Calculated properties

compound  symmetry  method  remark  net moment [μB/formula unit]
Y11Mg9Ag4  Cmmm  r²SCAN  -  0.00
L10 NiPd  P4/mmm  PBE  -  1.05
Sr2LaNpO6  P2_1/c  r²SCAN  -  0.00
CdCo3O4  Pm  HSE06  not the ground state  9.00
MoTc6Ni  P-6m2  PBEsol  -  0.00
CdI2-type nickel dioxide  -  r²SCAN+rVV10  -  0.00
BaTiOF4  C2  r²SCAN  -  0.00
BaFeCu2As2  Cmcm  r²SCAN  -  0.00
FePt3  P4/mmm  LDA (VWN)  -  0.00
nickeline (nickel arsenide)  P6_3/mmc  PBEsol  -  0.00
Pb2MgNb2O10  P21  r²SCAN  -  0.00
ZrRe2Pd9  P4/mmm  PBEsol+SOC  doubtful; another spin order may be lower  2.69
Nb3Co3Ge2Si  P-62m  r²SCAN  doubtful; another spin order may be lower  2.27
Pt4NiAu  P4/mmm  mBEEF  doubtful  1.95
V2Co2GaSb  I-42d  r²SCAN  -  0.00
WAs2 (tungsten diarsenide)  C2/m  r²SCAN  -  0.00
K3Cu3AlF12  R-3m  r²SCAN+rVV10  -  0.00
Al9Si2O16(BO3)  Cm  r²SCAN0  -  0.00
PtNi2Fe3  P3m1  PBEsol  another spin order may be lower  9.70
CaSnTe2  Cmcm  r²SCAN+rVV10  -  0.00
RbAgNb2O6  R3m  r²SCAN  -  0.00
NaHfON  R-3m  r²SCAN+rVV10  -  0.00
LiSi2N3  Cmc2_1  r²SCAN+rVV10  -  0.00
TlBiS4  P4/nbm  r²SCAN+rVV10  -  0.00
NiCuBe3Zn  R3m  r²SCAN  -  0.00
Ni2ZnGa  Pmm2  r²SCAN  -  0.00
SrPd2Cd2  I4/mmm  r²SCAN  -  0.00
CsLiB2C14  Pmmm  r²SCAN  -  0.00
In2SiSe3  P-1  r²SCAN+rVV10  -  0.00
VP3O9  P212121  r²SCAN+U  -  2.00
MnWO4 (manganese tungstate)  P2/c  PBEsol  other calculations of this phase find no net moment  5.00
SbPO4 (antimony phosphate)  P2_1/m  rev-vdW-DF2  -  0.00